| compound | symmetry | case | experiment | functional | result |
|---|---|---|---|---|---|
| C₉H₁₁BrN₂O₃ | P-1 | - | - | HSE06 | calculated lowest direct bandgap 4.29 eV; calculated E_g (with SOC) 4.24 eV |
| B2 cesium bromide | - | geometry optimized at the r²SCAN+rVV10 level | band gap 7.3 eV | B3LYP | calculated lowest direct bandgap 6.15 eV |